At the MACE-MPA-0+D3(BJ) (machine-learned potential) level, AlInO3 [R-3c] shows a unit-cell volume (hexagonal axes) of 301.1 Å³, a number of formula units Z of 6 and a volume per atom of 10.04 Å³.
At the DFT (r2SCAN) level, BaO8Re2 [P31m] shows a unit cell volume (Z = 3) of 541.2 Å³.
According to PET-MAD-S 1.6 (machine-learned potential), GaSc4Zn3 [R-3m] has a cell volume V (hexagonal axes) of 445.4 Å³, a number of atoms in the cell of 24 and a volume per atom of 18.56 Å³.
According to AM05, cubic perovskite NbO3Sr [Pm-3m] has a conventional cell volume of 65.02 Å³ and a number of formula units Z of 1.
According to DFT (PBEsol), CoHf3 [Cmcm] has a volume of the conventional unit cell (16 atoms) of 295.7 Å³.
At the hybrid DFT (HSE06) level, BBeCN3 [P6_3/m] shows a unit-cell volume (12 atoms) of 136.0 Å³.
At the DFT (r2SCAN) level, B6CdHfO18Sr6 [R-3] shows a volume of the unit cell (hexagonal axes, Z = 3) of 1207 Å³.
According to DFT (PBEsol), CHf3N3Zr [Pmmm] has a unit-cell volume of 93.35 Å³ and a number of atoms in the cell of 8.